Computed values

WTe2 in P-6m2, hexagonal / r²SCAN + spin-orbit coupling (remark: The undoped crystal's own electrons and holes change the coefficient by 10 μV/K or more up to 10¹⁹ per cm³ at 900 K, and the second set's often at heavier doping and lower temperature too. Those values hang on the gap, and on giving electrons and holes the same relaxation time. r2SCAN usually makes a gap too narrow) / Seebeck coefficient α at 600 K without doping: -60 uV/K / Seebeck coefficient α at 900 K without doping: -74 uV/K
Li5Pt2H9 in I4/mcm / r²SCAN + spin-orbit coupling (remark: The undoped crystal's own electrons and holes change the coefficient by 10 μV/K or more up to 10¹⁹ per cm³ at 300 K, up to 10²⁰ at 600 K and up to 10²⁰ at 900 K, and the second set's often at heavier doping and lower temperature too. Those values, of which some even have their sign reversed, hang on the gap, and on giving electrons and holes the same relaxation time. r2SCAN usually makes a gap too narrow. HSE06 gives these bands a gap of 0.78 eV) / thermoelectric power of the undoped crystal parallel to the a axis at room temperature: -184 uV/K / thermoelectric power of the undoped crystal parallel to the a axis at 600 K: -102 uV/K / thermoelectric power of the undoped crystal parallel to the a axis at 900 K: -89 uV/K / intrinsic c-axis thermopower at room temperature: -178 uV/K / intrinsic c-axis thermopower at 600 K: -131 uV/K / intrinsic c-axis thermopower at 900 K: -124 uV/K
2H-MoTe2 in P63/mmc, hexagonal / HSE06 + spin-orbit coupling / thermoelectric power of the undoped crystal parallel to the a axis at 600 K: -182 uV/K / thermoelectric power of the undoped crystal parallel to the a axis at 900 K: -124 uV/K / intrinsic c-axis thermopower at 600 K: -789 uV/K / intrinsic c-axis thermopower at 900 K: -580 uV/K
ErPdSb in F-43m / r²SCAN + spin-orbit coupling (remark: The undoped crystal's own electrons and holes change the coefficient by 10 μV/K or more up to 10¹⁸ per cm³ at 300 K, up to 10¹⁹ at 600 K and up to 10²⁰ at 900 K, and the second set's often at heavier doping and lower temperature too. Those values hang on the gap, and on giving electrons and holes the same relaxation time. In the DFT code and without spin-orbit coupling, HSE06 gives these bands a gap of 0.43 eV) / Seebeck coefficient α at room temperature without doping: 112 uV/K / Seebeck coefficient α at 600 K without doping: 40 uV/K / Seebeck coefficient α at 900 K without doping: 20 uV/K
HfZr2N4 in Cmcm / r²SCAN + spin-orbit coupling (remark: The undoped crystal's own electrons and holes change the coefficient by 10 μV/K or more up to 10¹⁸ per cm³ at 300 K, up to 10¹⁹ at 600 K and up to 10²⁰ at 900 K, and the second set's often at heavier doping and lower temperature too. Those values, of which some even have their sign reversed, hang on the gap, and on giving electrons and holes the same relaxation time. r2SCAN usually makes a gap too narrow. HSE06 gives these bands a gap of 0.71 eV) / intrinsic c-axis thermopower at room temperature: 182 uV/K / intrinsic c-axis thermopower at 600 K: 156 uV/K / intrinsic c-axis thermopower at 900 K: 147 uV/K
CaBaSi in Pnma, orthorhombic / HSE06 + spin-orbit coupling / Seebeck coefficient α at 600 K without doping: -329 uV/K / Seebeck coefficient α at 900 K without doping: -242 uV/K
SnAg2BaSe3S in P1, triclinic / r²SCAN + spin-orbit coupling (remark: The undoped crystal's own electrons and holes change the coefficient by 10 μV/K or more up to 10¹⁸ per cm³ at 600 K and up to 10¹⁹ at 900 K, and the second set's often at heavier doping and lower temperature too. Those values hang on the gap, and on giving electrons and holes the same relaxation time. r2SCAN usually makes a gap too narrow. HSE06 gives these bands a gap of 0.98 eV) / Seebeck coefficient S of the undoped material in its most conductive direction at room temperature: -260 uV/K / Seebeck coefficient S of the undoped material in its most conductive direction at 600 K: -145 uV/K / Seebeck coefficient S of the undoped material in its most conductive direction at 900 K: -73 uV/K / thermopower S at room temperature (undoped, direction of second-highest electrical conductivity): 28 uV/K / thermopower S at 600 K (undoped, direction of second-highest electrical conductivity): 47 uV/K / thermopower S at 900 K (undoped, direction of second-highest electrical conductivity): 88 uV/K
Sn5CaTe6 in C2/m, monoclinic / HSE06 + spin-orbit coupling / Seebeck coefficient α at room temperature without doping: 124 uV/K / Seebeck coefficient α at 600 K without doping: 72 uV/K / Seebeck coefficient α at 900 K without doping: 42 uV/K
Ba2Bi2S5 in C2/m / HSE06 + spin-orbit coupling / Seebeck coefficient S of the undoped material in its most conductive direction at 900 K: 84 uV/K / thermopower S at 600 K (undoped, direction of second-highest electrical conductivity): 338 uV/K / thermopower S at 900 K (undoped, direction of second-highest electrical conductivity): 335 uV/K / zero-doping Seebeck coefficient at 600 K in the third most conductive principal direction: -903 uV/K / zero-doping Seebeck coefficient at 900 K in the third most conductive principal direction: -616 uV/K
AgSbS in Pnma, orthorhombic / r²SCAN + spin-orbit coupling (remark: The undoped crystal's own electrons and holes change the coefficient by 10 μV/K or more up to 10¹⁸ per cm³ at 300 K, up to 10¹⁹ at 600 K and up to 10²⁰ at 900 K, and the second set's often at heavier doping and lower temperature too. Those values, of which some even have their sign reversed, hang on the gap, and on giving electrons and holes the same relaxation time. r2SCAN usually makes a gap too narrow) / intrinsic c-axis thermopower at room temperature: -80 uV/K / intrinsic c-axis thermopower at 600 K: -46 uV/K
CuYOSe in P4/nmm, tetragonal / r²SCAN + spin-orbit coupling / Seebeck coefficient α at 900 K without doping: -595 uV/K
AgSbTe2 in R-3m, rhombohedral / r²SCAN + spin-orbit coupling (remark: The undoped crystal's own electrons and holes change the coefficient by 10 μV/K or more up to 10²¹ per cm³ at 300 K, up to 10²¹ at 600 K and up to 10²¹ at 900 K, and the second set's often at heavier doping and lower temperature too. Those values hang on the overlap, and on giving electrons and holes the same relaxation time. r2SCAN can close a real gap. HSE06 gives these bands no gap) / Seebeck coefficient α at room temperature without doping: 21 uV/K / Seebeck coefficient α at 600 K without doping: 23 uV/K / Seebeck coefficient α at 900 K without doping: 16 uV/K